Calculated properties

SrAg$_{5}$Te$_{4}$ (space group Immm, orthorhombic) by r²SCAN+rVV10 -> G-modulus 7.9 GPa, Young modulus 22.5 GPa, Poisson's ratio σ 0.42, crystal density 6.88 g/cm^3, hydrostatic bulk modulus 39.9 GPa, A^U 3.1
Y3Al11 (space group Immm) by DFT (r2SCAN) -> G-modulus 41.5 GPa, Young modulus 106 GPa, Poisson's ratio σ 0.28, crystal density 3.46 g/cm^3, hydrostatic bulk modulus 81.4 GPa, A^U 0.34
Mn$_{2}$FeGe$_{3}$ (space group P3, trigonal) by DFT (r2SCAN) -> G-modulus 53 GPa, Young modulus 133 GPa
Fe$_{2}$Ni$_{9}$Sn (space group P4/mmm, tetragonal) by DFT (r2SCAN) -> G-modulus 96.0 GPa, Young modulus 248 GPa, Poisson's ratio σ 0.29, crystal density 9.17 g/cm^3, hydrostatic bulk modulus 200 GPa, A^U 0.66